First-principles data

We ran r2SCAN, for the best-conducting or the mean polarisation on ordered Ta$_{0.5}$Nb$_{0.5}$S$_{2}$ (space group No. 187) and found that its photon energy at which the interband ε$_{2}$ reaches 1 for the best-conducting or the mean polarization is 1.68 eV and its lowest plasmon excitation energy (polarization-averaged or polarized along the best-conducting direction) is 1.10 eV.